Computed values

| compound | space group | functional | theoretical bandgap energy [eV] |
|---|---|---|---|
| triclinic NbSc2O5 | P1 | r²SCAN | 0.66 |